formula; space group; method; cell volume V (hexagonal axes, 84 atoms) [Å³]
Ca3CoFe8O16 (calcium cobalt iron oxide); R3m, rhombohedral; r2SCAN; 985.3